r²SCAN run on Sc2Zn3In (Fmmm) finished: normalized volume derivative of the magnetic moment, (V/M)(dM/dV) = -0.84, bulk modulus = 80.0 GPa
r²SCAN run on Pt₅Ni (#123) finished: normalized volume derivative of the magnetic moment, (V/M)(dM/dV) = 1.69, bulk modulus = 256 GPa
r²SCAN run on SnVTi₂ (#123) finished: normalized volume derivative of the magnetic moment, (V/M)(dM/dV) = 3.16, bulk modulus = 110 GPa
r²SCAN run on AuCo₂Nb₂ (#127) finished: normalized volume derivative of the magnetic moment, (V/M)(dM/dV) = 3.24, bulk modulus = 192 GPa
r²SCAN run on GaNiMn₂C (#123) finished: normalized volume derivative of the magnetic moment, (V/M)(dM/dV) = 1.53, bulk modulus = 117 GPa
r²SCAN run on LaFe2C2 (I4/mmm) finished: normalized volume derivative of the magnetic moment, (V/M)(dM/dV) = 2.77, bulk modulus = 166 GPa
r²SCAN run on CuMn₂Zr₃ (#123) finished: normalized volume derivative of the magnetic moment, (V/M)(dM/dV) = 0.91, bulk modulus = 92.4 GPa
r²SCAN run on Zr2Co2Sn (P4/mbm) finished: normalized volume derivative of the magnetic moment, (V/M)(dM/dV) = 1.12, bulk modulus = 131 GPa
r²SCAN run on HfVCo (Amm2) finished: normalized volume derivative of the magnetic moment, (V/M)(dM/dV) = 4.87, bulk modulus = 160 GPa
r²SCAN run on Pt₇Ni₂ (#162) finished: normalized volume derivative of the magnetic moment, (V/M)(dM/dV) = 0.92, bulk modulus = 246 GPa
r²SCAN run on AgMn4S8 (F-43m) finished: normalized volume derivative of the magnetic moment, (V/M)(dM/dV) = 0.76, bulk modulus = 61.9 GPa
r²SCAN run on Co₆MgAs₄ (#187) finished: normalized volume derivative of the magnetic moment, (V/M)(dM/dV) = 3.57, bulk modulus = 152 GPa
r²SCAN run on BaRu2Ga3 (Cmcm) finished: normalized volume derivative of the magnetic moment, (V/M)(dM/dV) = 11.9, bulk modulus = 94.4 GPa
r²SCAN run on CrMnAgS₄ (#74) finished: normalized volume derivative of the magnetic moment, (V/M)(dM/dV) = 0.80, bulk modulus = 83.8 GPa
r2SCAN+rVV10 run on V4SiTe4 (Pbam) finished: normalized volume derivative of the magnetic moment, (V/M)(dM/dV) = 7.59, bulk modulus = 21.6 GPa
r²SCAN run on MnPS (#31) finished: normalized volume derivative of the magnetic moment, (V/M)(dM/dV) = 0.78, bulk modulus = 59.8 GPa
r²SCAN run on CoTi3S6 (P-31c) finished: normalized volume derivative of the magnetic moment, (V/M)(dM/dV) = 1.38, bulk modulus = 69.5 GPa
r²SCAN run on Ba4MgIr3O12 (R-3m) finished: normalized volume derivative of the magnetic moment, (V/M)(dM/dV) = 1.53, bulk modulus = 109 GPa
r²SCAN run on ZnCo₂Zr₃ (#123) finished: normalized volume derivative of the magnetic moment, (V/M)(dM/dV) = 1.21, bulk modulus = 126 GPa
r²SCAN run on PtPd₃ (#139) finished: normalized volume derivative of the magnetic moment, (V/M)(dM/dV) = 1.16, bulk modulus = 204 GPa
r²SCAN run on BiBa₃O₆ (#14) finished: normalized volume derivative of the magnetic moment, (V/M)(dM/dV) = 0.21, bulk modulus = 81.7 GPa
r²SCAN run on In₄Ir₄Gd₁₆O (#216) finished: normalized volume derivative of the magnetic moment, (V/M)(dM/dV) = 0.08, bulk modulus = 68.7 GPa
r²SCAN run on murchisite (Cr₅S₆) (#163) finished: normalized volume derivative of the magnetic moment, (V/M)(dM/dV) = 0.47, bulk modulus = 82.5 GPa
r²SCAN run on Bi₃CoZr₅ (#193) finished: normalized volume derivative of the magnetic moment, (V/M)(dM/dV) = 0.84, bulk modulus = 105 GPa
r²SCAN run on Pt₄Co₃Nb₂ (#12) finished: normalized volume derivative of the magnetic moment, (V/M)(dM/dV) = 0.70, bulk modulus = 230 GPa
r²SCAN run on Cr₄InS₈ (#216) finished: normalized volume derivative of the magnetic moment, (V/M)(dM/dV) = 0.52, bulk modulus = 66.2 GPa
r²SCAN run on Hf3Mn2Co (Pmmm) finished: normalized volume derivative of the magnetic moment, (V/M)(dM/dV) = 1.74, bulk modulus = 129 GPa
r²SCAN run on Fe2Pd8Sb (C2/m) finished: normalized volume derivative of the magnetic moment, (V/M)(dM/dV) = 0.25, bulk modulus = 165 GPa
r²SCAN run on Sr2Mn2CuAs2O2 (I-4m2) finished: normalized volume derivative of the magnetic moment, (V/M)(dM/dV) = 0.25, bulk modulus = 75.1 GPa
r²SCAN run on PdAgF₆ (#2) finished: normalized volume derivative of the magnetic moment, (V/M)(dM/dV) = 0.14, bulk modulus = 34.1 GPa
r²SCAN run on Y3Mg4 (I4/mmm) finished: normalized volume derivative of the magnetic moment, (V/M)(dM/dV) = 6.14, bulk modulus = 40.0 GPa
r2SCAN+rVV10 run on CoCaP (#129) finished: normalized volume derivative of the magnetic moment, (V/M)(dM/dV) = 0.48, bulk modulus = 29.8 GPa